crystal & functional & work of separation [J/m²] & shortest distance across [Å] & contact potential [eV] \\
\hline
cubic Al(100) with a hexagonal Ti$_2$AlN(0001) overlayer, lattice match 4 & r2SCAN+rVV10 & 4.06 & 2.71 & 0.553 \\